At the r2SCAN level, Ca6Pd2O (P21/c) shows an E_above_hull of 63 meV atom⁻¹, a cohesive energy of the solid of 3.64 eV/atom, a density of states at the Fermi level of 0.36 per eV per atom, a γ_band of 7.56 mJ/(mol K²) and a theoretical density of 3.33 g/cm3.